First-principles data

| Formula | Space group | Method | Remark | Total spin moment per formula unit [μB] |
|---|---|---|---|---|
| beta1-trinickel silicide | - | rev-vdW-DF2 | - | 0.00 |
| CsTmO2 | R-3m | HSE06 | other calculations of this phase find no net moment | 2.0 |
| TlLa3O6 | Ia-3 | HSE06 | - | 0.00 |
| La$_{3}$Pt$_{2}$Sn$_{3}$ | Cmcm | r²SCAN | - | 0.00 |
| (NH$_{4}$)$_{2}$Cu$_{2}$P$_{6}$O$_{18}$·8H$_{2}$O | P$\bar{1}$ | r2SCAN+U+rVV10 | - | 1.00 |
| LiYZr$_{2}$N$_{4}$ | R$\bar{3}$m | r2SCAN+rVV10 | - | 0.00 |
| rhombohedral lanthanum ferrite | - | sX-LDA | other calculations of this phase find no net moment | 5.0 |
| NbRhP | Pnma | PBE | - | 0.00 |
| Mo$_{5}$HgB$_{4}$ | Pmmm | r²SCAN | - | 0.00 |
| MnCrIr$_{2}$O$_{5}$F$_{3}$ | P2$_{1}$/c | r2SCAN+U | - | 0.00 |
| lanthanum borogermanate stillwellite | P3$_{1}$ | HSE06 | - | 0.00 |
| FeCoSn$_{4}$ | I422 | PBEsol | other calculations of this phase find no net moment | 0.91 |
| TiZrSeO5 | Pm | r2SCAN+D3(BJ) | - | 0.07 |
| LaCo2In2B | P4/mmm | LDA | another spin order may be lower | 1.39 |
| Sc$_{3}$V$_{2}$Si$_{3}$ | P6$_{3}$/mcm | r²SCAN | - | 0.00 |
| Bi$_{14}$Fe$_{12}$O$_{39}$ | C2 | r2SCAN+rVV10 | - | 0.00 |
| BiO(IO3) | Pca21 | HSE06+D3 | - | 0.00 |
| Cu$_{4}$UO$_{5}$ | I4/m | r2SCAN+U | the magnetic order is undecided | 0.00 |
| Cs$_{2}$CuNiCl$_{6}$ | P$\bar{3}$m1 | PBEsol | doubtful: the cell isn't fully relaxed; another spin order may be lower | 2.93 |
| K$_{2}$H$_{4}$FeS$_{2}$O$_{10}$ | P$\bar{1}$ | TASK | other calculations of this phase find no net moment | 4.00 |
| Ti$_{3}$Cu$_{4}$Al$_{2}$ | I4/mmm | r²SCAN | the magnetic order is undecided | 0.79 |
| RuCoPtAl | F$\bar{4}$3m | PBEsol | another spin order may be lower | 1.62 |
| Ba$_{3}$Fe$_{3}$Al$_{2}$ | P6$_{3}$/mmc | PBE | - | 0.00 |
| cubic yttrium oxide | Ia$\bar{3}$ | r2SCAN0 | - | 0.00 |